Simulation summary

| Formula | Space group | Method | Remark | Result |
|---|---|---|---|---|
| Ga2HgP3H3Te | Cmc2_1, orthorhombic | HSEsol, of the electrons alone, at long wavelengths | - | double refraction 0.040; optical index n 2.683 |
| Ti3PbO7 | I-4m2, tetragonal | r²SCANh, of the electrons alone, at long wavelengths | - | double refraction 0.122; optical index n 2.515 |
| tetragonal barium molybdate | - | r2SCAN meta-GGA | of the electrons alone, at long wavelengths | double refraction 0.00664 |
| Ti4Bi2Pb2O13 | Imm2, orthorhombic | r²SCANh, of the electrons alone, at long wavelengths | - | double refraction 0.133; optical index n 2.562 |